Neutral interstitial hydrogen (H_i) in C2NbSi (P63mc, No. 186) (32-atom supercell) was studied in DFT (PBE), where its largest displacement of a host atom equals 0.042 angstrom.

Neutral interstitial hydrogen (H_i) in ordered Si0.5Ge1.5N2O (P1, No. 1) (30-atom supercell) was studied in DFT (PBEsol), where its largest displacement of a host atom equals 0.210 angstrom.